Simulation summary

Task: estimate the r2SCAN result for FeRh4Pt (P4/mmm, no. 123).
Answer: magnitude of the spin contribution to the iron magnetic moment in the presence of SOC 3.19 μB

Task: estimate the r2SCAN result for Zn2SiO4 (I-42d).
Answer: static dielectric constant ε_0 9
As measured, Zn2SiO4 (willemite, R-3) has a static permittivity of 6.5 (ceramic, at microwave frequency).